Simulation summary

V4Mo2Al3C3 [C2/c] by r2SCAN → interband part of Im ε(ω) at a photon energy of 0.5 eV 53, interband part of Im ε(ω) at a photon energy of 0.75 eV 25, interband part of Im ε(ω) at a photon energy of 1 eV 18, interband part of Im ε(ω) at a photon energy of 1.25 eV 17, interband part of Im ε(ω) at a photon energy of 1.5 eV 21, interband part of Im ε(ω) at a photon energy of 2 eV 14
Ca2Pd3Ge2 [Pmma] by r2SCAN → interband part of Im ε(ω) at a photon energy of 0.5 eV 53, interband part of Im ε(ω) at a photon energy of 0.75 eV 39, interband part of Im ε(ω) at a photon energy of 1 eV 26, interband part of Im ε(ω) at a photon energy of 1.25 eV 19, interband part of Im ε(ω) at a photon energy of 1.5 eV 29, interband part of Im ε(ω) at a photon energy of 2 eV 14
Pd5Te [C2/m] by r2SCAN → interband part of Im ε(ω) at a photon energy of 0.5 eV 58, interband part of Im ε(ω) at a photon energy of 0.75 eV 40, interband part of Im ε(ω) at a photon energy of 1 eV 39, interband part of Im ε(ω) at a photon energy of 1.25 eV 31, interband part of Im ε(ω) at a photon energy of 1.5 eV 26, interband part of Im ε(ω) at a photon energy of 2 eV 18
NiZnSn [F-43m] by r2SCAN → interband part of Im ε(ω) at a photon energy of 3 eV 21, interband part of Im ε(ω) at a photon energy of 5 eV 6.3
Hf2CuGa3 [R-3m] by r2SCAN → interband part of Im ε(ω) at a photon energy of 0.5 eV 48, interband part of Im ε(ω) at a photon energy of 0.75 eV 51, interband part of Im ε(ω) at a photon energy of 1 eV 34, interband part of Im ε(ω) at a photon energy of 1.25 eV 20, interband part of Im ε(ω) at a photon energy of 1.5 eV 24, interband part of Im ε(ω) at a photon energy of 2 eV 18
PdGeAs4 [P2_1/c] by r2SCAN → interband part of Im ε(ω) at a photon energy of 3 eV 21, interband part of Im ε(ω) at a photon energy of 5 eV 8.3
PdPt3Ga [Cmcm] by r2SCAN → interband part of Im ε(ω) at a photon energy of 0.5 eV 98, interband part of Im ε(ω) at a photon energy of 0.75 eV 75, interband part of Im ε(ω) at a photon energy of 1 eV 62, interband part of Im ε(ω) at a photon energy of 1.25 eV 43, interband part of Im ε(ω) at a photon energy of 1.5 eV 34, interband part of Im ε(ω) at a photon energy of 2 eV 23
Sc2ZrRh3Si3 [Amm2] by r2SCAN → interband part of Im ε(ω) at a photon energy of 0.5 eV 26, interband part of Im ε(ω) at a photon energy of 0.75 eV 23, interband part of Im ε(ω) at a photon energy of 1 eV 25, interband part of Im ε(ω) at a photon energy of 1.25 eV 26, interband part of Im ε(ω) at a photon energy of 1.5 eV 22, interband part of Im ε(ω) at a photon energy of 2 eV 16
Sr2Zn3Al4Ge [P-4m2] by r2SCAN → interband part of Im ε(ω) at a photon energy of 3 eV 20, interband part of Im ε(ω) at a photon energy of 5 eV 4.8
Cu13Ge3WS16 [P-43n] by r2SCAN → interband part of Im ε(ω) at a photon energy of 0.5 eV 2.6, interband part of Im ε(ω) at a photon energy of 0.75 eV 0.65, interband part of Im ε(ω) at a photon energy of 1 eV 0.54, interband part of Im ε(ω) at a photon energy of 1.25 eV 2.1, interband part of Im ε(ω) at a photon energy of 1.5 eV 3.4, interband part of Im ε(ω) at a photon energy of 2 eV 6.5
Y2HfN3 [Immm] by r2SCAN → interband part of Im ε(ω) at a photon energy of 3 eV 1.6, interband part of Im ε(ω) at a photon energy of 5 eV 4.3
YSb2 [Pnma] by r2SCAN+rVV10 → interband part of Im ε(ω) at a photon energy of 3 eV 17, interband part of Im ε(ω) at a photon energy of 5 eV 9.1